First-principles data

[DD-RSH-CAM with spin-orbit coupling] wurtzite-stannite Cu₂Se₄SiZn: calculated E_gap = 2.17 eV [expt.: band gap 2.2 eV (wurtz-stannite, 300 K, indirect)]
[r²SCAN+rVV10] Ba₂MnSe₅Zr (Cmc2₁, No. 36) (remark: without LO-TO splitting): highest phonon wavenumber at q = 0 (without LO–TO splitting) = 269 cm^-1
[r²SCAN with HSE06 band edges] Ca3N2 (R-3c), O on N's site, in the growth that favours it most (remark: further charges may be stable): defect formation energy at the valence band maximum (q = +1) = -0.92 eV, defect formation energy at the valence band maximum (q = 0) = 0.78 eV
[r²SCAN+D3(BJ)] NaAcTe2 (R-3m): static dielectric constant κ = 13.0
[r²SCAN] Cu₂CmO₄ (I4₁/a, No. 88): VB1–VB2 splitting in the spin channel of the VBM = 0.35 eV
[r²SCAN] InSe₂Ta (P6̄m2, No. 187): absorptive part of the interband relative permittivity at 0.5 eV = 41, absorptive part of the interband relative permittivity at 0.75 eV = 48, absorptive part of the interband relative permittivity at 1 eV = 19, absorptive part of the interband relative permittivity at 1.25 eV = 8.4, absorptive part of the interband relative permittivity at 1.5 eV = 4.8, absorptive part of the interband relative permittivity at 2 eV = 8.8
[r²SCAN] BiF₆KMg (P3̄1c, No. 163): enthalpy of formation = -3.05 eV per atom
[GGA-PBEsol] Au₉K₂Mg (Pmm2, No. 25): ρ = 12.42 g/cm3, ΔE vs. competing phases = 41 meV atom⁻¹, electronic density of states at the Fermi level N(EF) = 0.26 per eV per atom
[r²SCAN] GeS₅Sc₇ (Cmcm, No. 63): stiffness matrix element C44 = 48.2 GPa, stiffness matrix element C55 = 54.1 GPa, stiffness matrix element C66 = 82.6 GPa
[HSE] 2H-MoS₂, (V_{Mo}–W_{Mo}) defect complex (remark: shallow levels aren't counted): highest thermodynamically stable charge state = 0 e
[GGA-PBEsol] CuPt7Ge2 (Cm) (remark: without LO-TO splitting): highest phonon wavenumber at q = 0 (without LO–TO splitting) = 269 cm^-1
[r²SCAN+U] Cu₁₁O₂₆Ta₆ (P1̄, No. 2): net magnetic moment μ = 0.00 Bohr magnetons per atom